DFT results

| Crystal | Symmetry | Method | Result |
|---|---|---|---|
| SnSiS2Se2 | C2, No. 5 | r²SCAN | lowest Γ-point phonon frequency excluding acoustic modes (imaginary reported as negative) 56.33 cm⁻¹; orientation-averaged linear thermal expansion coefficient αL(300 K) 11.98 ppm/°C; overall Grueneisen parameter (T = 300 K) 0.492; constant-pressure heat capacity at 300 K 133.98 J/(mol K); S(298.15 K) 196.86 J/(mol K) |
| BaSrPb | F-43m, No. 216 | PBEsol | lowest Γ-point phonon frequency excluding acoustic modes (imaginary reported as negative) 78.63 cm⁻¹; orientation-averaged linear thermal expansion coefficient αL(300 K) 15.65 ppm/°C; overall Grueneisen parameter (T = 300 K) 1.188; constant-pressure heat capacity at 300 K 75.30 J/(mol K); S(298.15 K) 161.94 J/(mol K) |
| half-Heusler LiAlSi | - | PET-OMAD-S (machine-learned potential) | lowest Γ-point phonon frequency excluding acoustic modes (imaginary reported as negative) 343.4 cm⁻¹; orientation-averaged linear thermal expansion coefficient αL(300 K) 11.01 ppm/°C; overall Grueneisen parameter (T = 300 K) 1.050; constant-pressure heat capacity at 300 K 63.99 J/(mol K); S(298.15 K) 61.83 J/(mol K) |
| CaSrSb | I4/mmm, No. 139 | PET-OMAD-S (machine-learned potential) | lowest Γ-point phonon frequency excluding acoustic modes (imaginary reported as negative) 66.44 cm⁻¹; orientation-averaged linear thermal expansion coefficient αL(300 K) 22.41 ppm/°C; in-plane (⊥ c) coefficient of linear thermal expansion at 300 K 27.61 ppm/°C; αc at 300 K 12.02 ppm/°C; overall Grueneisen parameter (T = 300 K) 1.595; constant-pressure heat capacity at 300 K 75.48 J/(mol K) |
| HfAuIn | F-43m, No. 216 | PET-OMAD-S (machine-learned potential) | lowest Γ-point phonon frequency excluding acoustic modes (imaginary reported as negative) 139.6 cm⁻¹; orientation-averaged linear thermal expansion coefficient αL(300 K) 8.820 ppm/°C; overall Grueneisen parameter (T = 300 K) 1.764; constant-pressure heat capacity at 300 K 73.53 J/(mol K); S(298.15 K) 120.24 J/(mol K) |
| SnSiS4 | I-4, No. 82 | PET-OMAD-S (machine-learned potential) | lowest Γ-point phonon frequency excluding acoustic modes (imaginary reported as negative) 85.46 cm⁻¹; orientation-averaged linear thermal expansion coefficient αL(300 K) 10.30 ppm/°C; overall Grueneisen parameter (T = 300 K) 0.368; constant-pressure heat capacity at 300 K 129.84 J/(mol K); S(298.15 K) 176.94 J/(mol K) |
| BeCdSi2P4 | I-4, No. 82 | r²SCAN | lowest Γ-point phonon frequency excluding acoustic modes (imaginary reported as negative) 109.3 cm⁻¹; orientation-averaged linear thermal expansion coefficient αL(300 K) 4.648 ppm/°C; overall Grueneisen parameter (T = 300 K) 0.712; constant-pressure heat capacity at 300 K 162.00 J/(mol K); S(298.15 K) 167.36 J/(mol K) |
| Ba2ZrTaO6 | Fm-3m, No. 225 | r²SCAN | lowest Γ-point phonon frequency excluding acoustic modes (imaginary reported as negative) 110.7 cm⁻¹; orientation-averaged linear thermal expansion coefficient αL(300 K) 6.379 ppm/°C; overall Grueneisen parameter (T = 300 K) 1.416; constant-pressure heat capacity at 300 K 208.7 J/(mol K); S(298.15 K) 235.1 J/(mol K) |